| compound | space group | functional | remark | result |
|---|---|---|---|---|
| vanadium disulfide | P63/mmc, No. 194 | r²SCAN+rVV10 | the magnetic order is undecided | net magnetic moment 0.92 μB/formula unit |
| Ba2CuO3 | Immm, No. 71 | r²SCAN+U | - | total spin moment 0.00 μB per formula unit |
| Zr3Pt3In2Te | Imm2 | PBE | - | magnetic moment per formula unit 0.00 μB |
| FeCo4Pd2Pt3 | Pmm2, No. 25 | vdW-DF2 | another spin order may be lower | total spin moment 11.61 μB per formula unit |
| MoO2(SeO3) | P21/c, No. 14 | r²SCAN+rVV10 | - | total magnetic moment 0.00 μB/formula unit |
| FeCo2 | P-3m1, No. 164 | PBE | - | total magnetic moment 5.86 μB per formula unit |
| SrCoIO6 | P312 | r2SCAN | - | magnetic moment 0.00 μB/formula unit |
| palladium dioxide | Pnma, No. 62 | r2SCAN | - | magnetic moment per formula unit 0.00 μB |
| Sc3Se4 | C2/m, No. 12 | r²SCAN+rVV10 | - | magnetic moment per formula unit 0.00 μB |
| Cs3NaMnCl6 | R-3c, No. 167 | r²SCAN+U+rVV10 | - | total magnetization per formula unit 0.00 μ_B |
| U3Be2 | P6/mmm, No. 191 | r2SCAN | - | net moment per formula unit 0.00 μB |
| Ta5W2Os2Cu | R-3m, No. 166 | PBE | - | net moment per formula unit 0.00 μB |
| Cr3Al2C2 | Cmmm, No. 65 | r2SCAN | not the ground state | magnetic moment per formula unit 5.48 μB |
| TiGeTe | P4/nmm | r²SCAN+rVV10 | - | magnetic moment 0.00 μB per formula unit |
| Hf2N2Cl | P-3m1, No. 164 | r²SCAN+rVV10 | - | net magnetic moment 0.00 μB per formula unit |
| Sr2Co2O5 | Pbam | PBE+U | the magnetic order is undecided | magnetic moment 0.00 μB/formula unit |